DFT results

Within DFT (r2SCAN), GaAlP2 (space group P-4m2) (biaxial ε_∥ = -0.8%, (110) plane) is found to have a minimum optical phonon frequency ω_min at the Γ point (imaginary modes negative) of 102.8 1/cm, an average lattice thermal conductivity at 300 K of 48.13 W m⁻¹ K⁻¹, a lattice thermal conductivity perpendicular to the c axis at 300 K of 54.54 W m⁻¹ K⁻¹, a κ_L,c(300 K) of 35.30 W m⁻¹ K⁻¹ and an isotopically pure lattice thermal conductivity κ_pure at 300 K, averaged over x, y and z of 49.59 W m⁻¹ K⁻¹.

Within DFT (r2SCAN), behierite (tantalum borate) is found to have an energy gain on self-trapping of an excess electron of 0.31 eV and an electron polaron level depth (E_CBM − ε_pol) of 0.85 eV.

N on S's site in Cu2MgSiSe2S2 (space group Fmm2) was studied in r²SCAN with HSE06 band edges, where its (-1/0) charge transition level above the VBM equals 0.14 eV and its (-1/0) charge transition level below the CBM equals 2.27 eV.

BeY on amorphous Al2O3 was studied in DFT (r2SCAN) (remark: a learned potential made the glass), where its vacuum WF of the gate electrode with the dielectric removed equals 2.99 eV and its work of adhesion W_ad for rigid separation equals 3.37 J/m2.

Within DFT (r2SCAN), K2PbSnSb2 (space group P3m1) is found to have a calculated band gap E_g of 0.4 eV.

Within Stillinger-Weber (force field), Cd8Te3Se4S (space group P3m1) is found to have an average volume per atom of 30 Å³/atom.

Within hybrid DFT (HSE06), NbOsBi (space group F-43m) is found to have a compression modulus of 189 GPa.

Within r²SCAN+rVV10, MnIn2Se2S2 (space group C2) (at a temperature of 300 K) is found to have a median mean free path of heat carriers of 76 nm, a median heat-carrier speed of 1.9 km/s and a median τ of heat-carrying phonons of 35 ps.

Within DFT (r2SCAN), Zn15PdTe15 (space group Pmn21) is found to have a compression modulus of 49 GPa.

Y2Ga2Sn2N (space group I4/mmm) was studied in TPSS, where its mean density of states in a window of roughly ±0.2 eV centred on E_F equals 0.357 states/eV per atom.

Within DFT (r2SCAN), Ti5P3 (space group Pnma) is found to have a minimum titanium–phosphorus bond distance d_min of 2.37 Å.

Within MACE-MPA-0 (machine-learned potential), Rh3Pd3Zn3InGa2 (space group Cmm2) is found to have a minimum optical phonon frequency ω_min at the Γ point (imaginary modes negative) of 58.00 1/cm.